DFT results

Sc3GaS2 (space group Immm) / r2SCAN / bare conduction-electron plasma energy E$_p$ 3.03 eV / minimum unscreened ħω_p over polarizations 2.67 eV / lowest-energy plasmon 4.60 eV / energy width of the transparent range above the plasmon 0.00 eV / total solar absorptance of an opaque surface 51 % / visible light transmission (VLT) through a 10 nm film 33 %
Na$_6$MnSe$_4$ (space group P6$_3$mc, no. 186) / r²SCAN+rVV10 / in-plane (ab) hole effective mass 5.3 m_e / effective hole mass along the crystallographic c axis 3.3 m_e
Sr2Rh2Cu3 (space group C2/m) / r2SCAN / EFG tensor eigenvalue V$_{zz}$ for Sr -10.3 ×10²¹ V/m² / Sr quadrupolar asymmetry parameter η$_Q$ 0.51 / absolute value of eQV_zz/h at the strontium nucleus 76.0 MHz / highest NQR transition frequency for Sr 12.4 MHz / EFG tensor eigenvalue V$_{zz}$ for Rh 8.14 ×10²¹ V/m² / Rh quadrupolar asymmetry parameter η$_Q$ 0.28
Th3P4-type La$_3$Te$_4$ / PBEsol with spin–orbit coupling / phonon energy at 50% accumulation of the 77 K electrical resistivity 9.7 meV
KTlOsF6 (space group C2) / r2SCAN / energy above the convex hull 63 meV/atom / cohesive energy of the solid 4.02 eV atom⁻¹ / mass density 5.11 g/cm³ / formation energy per atom including spin-orbit coupling -2.190 eV atom⁻¹
SrAu$_2$Bi (space group Fm$\bar{3}$m, no. 225) / r²SCAN+rVV10 / σ$_{abs}$/V for a small spherical nanoparticle in water at λ = 400–700 nm 25 μm²/μm³ / σ$_{abs}$/V for a small spherical nanoparticle in water at λ = 700–1350 nm 4.1 μm²/μm³
Pd$_3$Cd$_2$In$_2$ (space group R$\bar{3}$m, no. 166) / r2SCAN / bare conduction-electron plasma energy E$_p$ 6.03 eV / minimum unscreened ħω_p over polarizations 4.80 eV / lowest-energy plasmon 10.69 eV / localized surface plasmon resonance quality factor −ε$_1$/ε$_2$ at 633 nm 2.1 / total solar absorptance of an opaque surface 27 % / visible light transmission (VLT) through a 10 nm film 50 %
Fe$_2$Ni$_5$Pd$_2$ (space group C2/m, no. 12) / r2SCAN / closest Fe–Ni contact distance 2.41 Å / closest Ni–Pd contact distance 2.53 Å